crystal  space group  theory  result
BiSbSeTe2  P2/m  vdW-DF3-opt1  unit cell volume (10 atoms) 312.2 Å³
HfZr4TiSn2  C2/m  PET-OMat-S (machine-learned potential)  cell volume V 346.2 Å³; number of formula units Z 2
Hf4RhCu  P4/mmm  r2SCAN  unit-cell volume (6 atoms) 111.8 Å³
PtCu  P-6m2  PBE  volume of the unit cell 28.11 Å³; number of formula units Z 1
PtIn2  Fm-3m  WC  volume of the unit cell 256.5 Å³; number of atoms in the cell 12
K4SiSe2S2  P21212  r2SCAN+rVV10  cell volume (18 atoms) 540.0 Å³
MoF3  R-3c  r2SCAN+U+rVV10  volume of the unit cell (hexagonal axes, 24 atoms) 325.0 Å³
Ca2LiAuIn4  Amm2  HSE06  volume of the unit cell (Z = 2) 386.2 Å³
Ca3NiCu  P21/m  PBEsol  unit cell volume (10 atoms) 243.2 Å³
TaInS2  P-6m2  PBEsol  volume of the conventional unit cell (Z = 1) 81.04 Å³
AgScF4  P4/mmm  PET-MAD-S 1.6+D3(BJ) (machine-learned potential)  cell volume 74.47 Å³; number of formula units Z 1; volume per atom 12.41 Å³
LiAgF3  Cmmm  r2SCAN  cell volume V 243.8 Å³; number of atoms in the cell 20
ScPdAg  Fmm2  r2SCAN  unit-cell volume 211.9 Å³; number of formula units Z 4
CaMg6Y2  P6/mmm  PBEsol  unit-cell volume 235.7 Å³; number of atoms in the cell 9
PbCu12Be5Ge6Se24  C2  HSE06  unit-cell volume (96 atoms) 2037 Å³
Ba4SiGeS4Se4  Pm  vdW-DF2  volume of the unit cell 442.7 Å³; number of formula units Z 1
Rb2ZnSi3O8  P1  r2SCAN  cell volume V (14 atoms) 213.4 Å³
Ti2MnAg  P4/mmm  r2SCAN  unit-cell volume (4 atoms) 60.56 Å³
Zr12ZnIn3  P4/mmm  r2SCAN  cell volume (16 atoms) 349.1 Å³
Zr2Co  I4/mmm  HSE06  volume of the unit cell (6 atoms) 114.3 Å³
NbS  P-6m2  SCAN  cell volume 31.53 Å³; number of formula units Z 1; volume per atom 15.77 Å³
sulvanite-type Cu3NbS4  P-43m  HSE06  cell volume (Z = 1) 172.2 Å³
AlGaAsSb  Pm  PET-MAD-S 1.6 (machine-learned potential)  unit cell volume 207.9 Å³; number of formula units Z 2
Hf3TiC2Ge2  P3m1  PET-OMat-S (machine-learned potential)  conventional cell volume 123.2 Å³; number of formula units Z 1
ScAgC  I4mm  r2SCAN  unit cell volume (Z = 10) 441.0 Å³
Ti2Nb3VN6  Cm  PET-OMat-S (machine-learned potential)  cell volume V 246.3 Å³; number of formula units Z 2; volume per atom 10.26 Å³
CdHg3SSeTe2  Amm2  r2SCAN  volume of the conventional unit cell 502.4 Å³; number of atoms in the cell 16
W7Nb  Pm-3  PET-OMAD-S (machine-learned potential)  cell volume V (Z = 1) 129.5 Å³; volume per atom 16.18 Å³
LiLa  P-6m2  PBE  volume of the conventional unit cell (Z = 1) 60.70 Å³; volume per atom 30.35 Å³
Sr2Rh4Sn3Sb  P-4m2  r2SCAN  unit cell volume 221.9 Å³; number of atoms in the cell 10
Eu7F12ClBr  P-6  PBE+U  cell volume 359.7 Å³; number of atoms in the cell 21; volume per atom 17.13 Å³
MnPtAs  P42/mmc  rev-vdW-DF2  cell volume V (Z = 2) 108.7 Å³